Calculated properties

| crystal | space group | functional | result |
|---|---|---|---|
| Ti12AlSi5C6 | P-62m | PBEsol | cell volume V (Z = 1) 305.8 Å³ |
| rhombohedral thallium bismuth telluride (TlBiTe₂) | R3̄m, No. 166 | r2SCAN+D4 | unit cell volume (hexagonal axes) 431.6 Å³; number of formula units Z 3 |
| Cs2LiAlI6 | P4/mmm | PBE | unit cell volume (10 atoms) 419.5 Å³ |
| β-InGaO₃ | - | r2SCAN | cell volume V 246.7 Å³; number of atoms in the cell 20 |